RbYTe$_2$ (#194) (temp. 300 K) was studied in r2SCAN+rVV10, where its lattice thermal conductivity within one 100 nm grain (a) equals 2.3 W/(m K), its lattice thermal conductivity within one 100 nm grain (b) equals 2.3 W/(m K) and its lattice thermal conductivity within one 100 nm grain (c) equals 1.6 W/(m K).

Within r2SCAN, LiSrC3O3N3 (C2/c) (at 300 K) is found to have a lattice thermal conductivity within one 100 nm grain (a) of 2.1 W/(m K), a lattice thermal conductivity within one 100 nm grain (b) of 1.8 W/(m K) and a lattice thermal conductivity within one 100 nm grain (c) of 1.3 W/(m K).

ZnScGaO$_4$ (#160) (temp. 300 K) was studied in r2SCAN, where its lattice thermal conductivity within one 100 nm grain (a) equals 10 W/(m K), its lattice thermal conductivity within one 100 nm grain (b) equals 10 W/(m K) and its lattice thermal conductivity within one 100 nm grain (c) equals 4.0 W/(m K).

Within r2SCAN+U, Mn2InTaO6 (R3) (at 300 K) is found to have a lattice thermal conductivity within one 100 nm grain (a) of 3.4 W/(m K), a lattice thermal conductivity within one 100 nm grain (b) of 3.4 W/(m K) and a lattice thermal conductivity within one 100 nm grain (c) of 3.2 W/(m K).

ordered Mg$_{0.5}$Cd$_{0.5}$S (#122) (temp. 300 K) was studied in r2SCAN, where its lattice thermal conductivity within one 100 nm grain (a) equals 3.2 W/(m K), its lattice thermal conductivity within one 100 nm grain (b) equals 3.2 W/(m K) and its lattice thermal conductivity within one 100 nm grain (c) equals 3.3 W/(m K).

GaAlN2 (I-42d) (at 600 K) was studied in r2SCAN, where its lattice thermal conductivity within one 100 nm grain (a) equals 17 W/(m K), its lattice thermal conductivity within one 100 nm grain (b) equals 17 W/(m K) and its lattice thermal conductivity within one 100 nm grain (c) equals 18 W/(m K).

Within r2SCAN, CaTa$_2$O$_3$(PO$_4$)$_2$ (#15) (temp. 300 K) is found to have a lattice thermal conductivity within one 100 nm grain (a) of 2.8 W/(m K), a lattice thermal conductivity within one 100 nm grain (b) of 1.7 W/(m K) and a lattice thermal conductivity within one 100 nm grain (c) of 2.5 W/(m K).

KNd$_2$CuS$_4$ (#63) (temp. 300 K) was studied in r2SCAN, where its lattice thermal conductivity within one 100 nm grain (a) equals 2.3 W/(m K), its lattice thermal conductivity within one 100 nm grain (b) equals 1.0 W/(m K) and its lattice thermal conductivity within one 100 nm grain (c) equals 1.2 W/(m K).

Within r2SCAN, Y$_2$Te$_4$O$_{11}$ (#15) (temp. 600 K) is found to have a lattice thermal conductivity within one 100 nm grain (a) of 1.8 W/(m K), a lattice thermal conductivity within one 100 nm grain (b) of 1.4 W/(m K) and a lattice thermal conductivity within one 100 nm grain (c) of 1.3 W/(m K).

orthorhombic Ba₂ScAlS₅ (Cmc2₁) (temperature: 600 K) was studied in r2SCAN+rVV10, where its lattice thermal conductivity within one 100 nm grain (a) equals 2.0 W/(m K), its lattice thermal conductivity within one 100 nm grain (b) equals 0.59 W/(m K) and its lattice thermal conductivity within one 100 nm grain (c) equals 0.77 W/(m K).

Within r2SCAN, Ba$_4$HfO$_6$ (#167) (temp. 300 K) is found to have a lattice thermal conductivity within one 100 nm grain (a) of 1.6 W/(m K), a lattice thermal conductivity within one 100 nm grain (b) of 1.6 W/(m K) and a lattice thermal conductivity within one 100 nm grain (c) of 2.5 W/(m K).

CuCoO3 (R-3) (at 600 K) was studied in r2SCAN+U, where its lattice thermal conductivity within one 100 nm grain (a) equals 9.4 W/(m K), its lattice thermal conductivity within one 100 nm grain (b) equals 9.4 W/(m K) and its lattice thermal conductivity within one 100 nm grain (c) equals 9.8 W/(m K).

hafnium(IV) sulfate (Hf(SO$_4$)$_2$) (#62) (temp. 300 K) was studied in r2SCAN, where its lattice thermal conductivity within one 100 nm grain (a) equals 1.1 W/(m K) and its lattice thermal conductivity within one 100 nm grain (c) equals 1.0 W/(m K).

Within r2SCAN, Sr$_6$ScAl(BO$_3$)$_6$ (#148) (temp. 300 K) is found to have a lattice thermal conductivity within one 100 nm grain (a) of 2.0 W/(m K), a lattice thermal conductivity within one 100 nm grain (b) of 2.0 W/(m K) and a lattice thermal conductivity within one 100 nm grain (c) of 2.6 W/(m K).

Within r2SCAN, gadolinium scandate (GdScO$_3$) (#148) (temp. 600 K) is found to have a lattice thermal conductivity within one 100 nm grain (a) of 2.6 W/(m K), a lattice thermal conductivity within one 100 nm grain (b) of 2.6 W/(m K) and a lattice thermal conductivity within one 100 nm grain (c) of 2.3 W/(m K).

AuAsSe (#29) (temp. 600 K) was studied in r2SCAN+rVV10, where its lattice thermal conductivity within one 100 nm grain (a) equals 0.41 W/(m K), its lattice thermal conductivity within one 100 nm grain (b) equals 3.9 W/(m K) and its lattice thermal conductivity within one 100 nm grain (c) equals 3.2 W/(m K).

Within r2SCAN+rVV10, AgInSeS (#9) (temp. 300 K) is found to have a lattice thermal conductivity within one 100 nm grain (a) of 0.42 W/(m K), a lattice thermal conductivity within one 100 nm grain (b) of 0.38 W/(m K) and a lattice thermal conductivity within one 100 nm grain (c) of 0.50 W/(m K).

Within r2SCAN+U, Ca2Mn(PO4)2·2H2O (P-1) (at 600 K) is found to have a lattice thermal conductivity within one 100 nm grain (a) of 2.1 W/(m K), a lattice thermal conductivity within one 100 nm grain (b) of 1.9 W/(m K) and a lattice thermal conductivity within one 100 nm grain (c) of 1.8 W/(m K).

Within r2SCAN, stannite CuZn$_2$GaSe$_4$ (#121) (temp. 600 K) is found to have a lattice thermal conductivity within one 100 nm grain (a) of 2.5 W/(m K), a lattice thermal conductivity within one 100 nm grain (b) of 2.5 W/(m K) and a lattice thermal conductivity within one 100 nm grain (c) of 2.5 W/(m K).

Within r2SCAN+rVV10, copper(II) selenite (CuSeO$_3$) (#14) (temp. 300 K) is found to have a lattice thermal conductivity within one 100 nm grain (a) of 2.9 W/(m K), a lattice thermal conductivity within one 100 nm grain (b) of 3.3 W/(m K) and a lattice thermal conductivity within one 100 nm grain (c) of 4.6 W/(m K).

Within r2SCAN+rVV10, thorium nitride bromide (ThNBr) (#129) (temp. 600 K) is found to have a lattice thermal conductivity within one 100 nm grain (a) of 4.7 W/(m K), a lattice thermal conductivity within one 100 nm grain (b) of 4.7 W/(m K) and a lattice thermal conductivity within one 100 nm grain (c) of 0.68 W/(m K).

Within r2SCAN, Pt$_2$AlCrO$_8$ (#71) (temp. 300 K) (remark: metallic, and in good metals electrons carry most of the heat; the lattice part leaves out scattering by electrons, so may be too high) is found to have a lattice thermal conductivity within one 100 nm grain (a) of 36 W/(m K), a lattice thermal conductivity within one 100 nm grain (b) of 18 W/(m K) and a lattice thermal conductivity within one 100 nm grain (c) of 13 W/(m K).

Within r2SCAN, BaGeB$_2$Se$_6$ (#1) (temp. 600 K) is found to have a lattice thermal conductivity within one 100 nm grain (a) of 0.90 W/(m K), a lattice thermal conductivity within one 100 nm grain (b) of 0.77 W/(m K) and a lattice thermal conductivity within one 100 nm grain (c) of 0.75 W/(m K).

Zn$_2$TaN$_3$ (#36) (temp. 300 K) was studied in r2SCAN, where its lattice thermal conductivity within one 100 nm grain (a) equals 9.9 W/(m K), its lattice thermal conductivity within one 100 nm grain (b) equals 10 W/(m K) and its lattice thermal conductivity within one 100 nm grain (c) equals 12 W/(m K).